DFT results

Within r²SCAN, TaMo₃ [P4/nmm] is found to have a permittivity at 633 nm (ε1) of -1.2 and a permittivity at 633 nm (ε2) of 29.

PdZr₂S₄ [Fd-3m] was studied in r²SCAN, where its permittivity at 633 nm (ε1) equals 3.3 and its permittivity at 633 nm (ε2) equals 15.

Within r2SCAN+rVV10, Sn₂BiAs [R-3m] is found to have a permittivity at 633 nm (ε1) of -36 and a permittivity at 633 nm (ε2) of 21.

Within r²SCAN, Ti2Fe3Sn [P63/mmc] is found to have a permittivity at 633 nm (ε1) of -2.6 and a permittivity at 633 nm (ε2) of 23.

In₈Bi [I4/mmm] was studied in r²SCAN, where its permittivity at 633 nm (ε1) equals -37 and its permittivity at 633 nm (ε2) equals 21.

Within r²SCAN, ScPd₂Cu₂ [C2/m] is found to have a permittivity at 633 nm (ε1) of 1.8 and a permittivity at 633 nm (ε2) of 17.

Sr3Au4Sb2 [C2/m] was studied in r2SCAN+rVV10, where its permittivity at 633 nm (ε1) equals 12 and its permittivity at 633 nm (ε2) equals 18.

Within r²SCAN, MgNiPtGa [I-4m2] is found to have a permittivity at 633 nm (ε1) of -5.6 and a permittivity at 633 nm (ε2) of 15.